Calculated properties

Task: estimate the r2SCAN+rVV10 result for tetragonal PaAs2(001)/tetragonal Si3Ge(110) [diamond structure (100)].
Answer: shortest nearest-neighbour distance across the interface 2.49 Å and interface dipole Δ -0.483 eV

Q: What does DFT-r2SCAN give for Sc2RhPt9 (P4/mmm)?
A: The shear modulus of elasticity is 91.3 GPa, the Young modulus is 242 GPa, the negative ratio of transverse to axial strain is 0.32, the crystallographic density Dx is 17.4 g/cm3, the inverse volume compressibility is 229 GPa and the elastic anisotropy index Aᵁ is 0.30.

Q: What does MACE-MPA-0 (machine-learned potential) give for IrNi7 intermetallic (Fm-3m, No. 225) (-1.5% uniaxial strain parallel to [001])?
A: The E(ε) − E(0) is 1.437 meV atom⁻¹ and the uniaxial stress (tension positive) is -2.627 GPa.

Task: estimate the DFT-r2SCAN result for cesium rubidium scandium fluoride (Cs2RbScF6) (I4/m, No. 87).
Answer: mean Cs Bader volume 36.2 Å^3, mean Rb Bader volume 24.0 Å^3, mean Sc Bader volume 8.1 Å^3 and mean F Bader volume 16.8 Å^3

Q: What does DFT-r2SCAN give for Ca3Ir(CN)3 (P6_3/m, No. 176) (at a temperature of 300 K)?
A: The κ_lat is 2.2 W/(m K), the isotopically pure lattice thermal conductivity is 2.2 W/(m K), the κ_lat (grain size 100 nm) is 1.7 W/(m K), the phonon thermal diffusivity Dph is 1.2 mm²/s, the volumetric heat capacity at constant volume is 1.90 MJ/(m³ K) and the heat-capacity-weighted anharmonic phonon linewidth as a percentage of frequency is 3.5.

Task: estimate the DFT-r2SCAN result for an Ag substitutional on Ti in barium titanium oxide (BaTiO3) (Amm2, No. 38) (1-in-8 replacement).
Answer: substitution energy 11.37 eV

Task: estimate the DFT-r2SCAN result for yttrium chromium phosphide (YCr6P4) (P-6m2, No. 187).
Answer: partial DOS of Y 4d states at EF per eV and Y atom 0.29, partial DOS of Cr 3d states at EF per eV and Cr atom 0.42 and partial DOS of P 3p states at EF per eV and P atom 0.088

Task: estimate the r2SCAN+D3(BJ) result for C18H18Br2N2O2 (P-1) (at 1 GPa).
Answer: volumetric strain -6.191 %

Task: estimate the DFT-r2SCAN result for Y2InO4Br (Cmcm, No. 63).
Answer: volume per atom 16.5 Å^3/atom

Q: What does DFT (LDA) give for Fe3Co2PtNi6 (Pm)?
A: The magnetic moment is 1.21 μ_B/atom.

Task: estimate the DFT-r2SCAN result for 6H-perovskite Ba3ZrIr2O9.
Answer: bulk modulus B 153 GPa

Task: estimate the DFT-HSE06 result for ZnFe2(SeO3)4 (Pc).
Answer: max abs(m) in Fe atomic spheres 4.04 μ_B and max abs(m) in O atomic spheres 0.11 μ_B

Q: What does DFT-r2SCAN give for Pb(BF4)2 (C2/m, No. 12)?
A: The effective mass of electrons is 1.10 m₀.

Task: estimate the DFT-r2SCAN result for crystalline Ta3Re in contact with amorphous ZrO2, interfacial oxygen 2 nm⁻² (remark: a learned potential made the glass; this method failed its lab check).
Answer: metal gate effective work function 3.607 eV

Task: estimate the r2SCAN+rVV10 result for GeS (P21/m) (at 600 K).
Answer: median speed of heat-carrying phonons along the highest-κ direction 2.0 km/s and median τ of heat-carrying phonons along the κ_max direction 2.9 ps

Task: estimate the DFT-r2SCAN result for FeB-type HfB (Pnma).
Answer: interband ε2 at 0.5 eV 20, interband ε2 at 0.75 eV 15, interband ε2 at 1 eV 9.5, interband ε2 at 1.25 eV 8.8, interband ε2 at 1.5 eV 11 and interband ε2 at 2 eV 14

Q: What does DFT-PBEsol give for Sc2PO (R-3m, No. 166)?
A: The ρ(300 K) is 30.7 μΩ·cm.

Task: estimate the DFT-r2SCAN result for K2Pt (Fm-3m).
Answer: ratio of bulk modulus to shear modulus 2.18, longitudinal elastic wave velocity (vl) 2.55 km/s, transverse elastic wave velocity vt 1.36 km/s, mean sound velocity vm 1.52 km/s, Debye temperature TD 137 K and glass limit of κ_lat 0.27 W/(m K)

Task: estimate the r2SCAN+rVV10 result for C10H8N2O8Se2V2 (P-1, No. 2).
Answer: E_hull 292 meV atom⁻¹, cohesive energy Ec 5.12 eV per atom and crystallographic density Dx 2.56 g/cm3

Task: estimate the DFT-r2SCAN result for dysprosium manganese beryllium boride (Dy2Mn2BeB7) (Pmc2_1, No. 26).
Answer: volume per atom 10.0 Å^3/atom

Task: estimate the DFT-r2SCAN result for Cr4MnRh15 (P4/mmm).
Answer: main component Vzz of the EFG tensor at Mn -0.04 ×10²¹ V/m², EFG asymmetry parameter η at the Mn site 0.00, magnitude of e²qQ/h at the Mn site 0.327 MHz and highest pure quadrupole resonance frequency of manganese 0.098 MHz

Task: estimate the DFT-r2SCAN result for HoCu4In intermetallic (F-43m, No. 216).
Answer: interband ε2 at 0.5 eV 0.04, interband ε2 at 0.75 eV 4.0, interband ε2 at 1 eV 31, interband ε2 at 1.25 eV 51, interband ε2 at 1.5 eV 95 and interband ε2 at 2 eV 36

Task: estimate the r2SCAN shifted to the HSE06 gap result for lithium uranium selenide (Li7USe6) (R3, No. 146).
Answer: refractive index at 589 nm (E ⊥ c) 2.52 and refractive index nc at 589 nm 2.62

Q: What does r2SCAN+rVV10 give for copper sulfide (Cu5S4) (P3m1, No. 156)?
A: The crystallographic density Dx is 5.09 g/cm3, the decomposition energy (negative if stable) is 44 meV atom⁻¹, the cohesive energy Ec is 3.90 eV per atom and the electronic DOS g(EF) is 0.25 per eV per atom.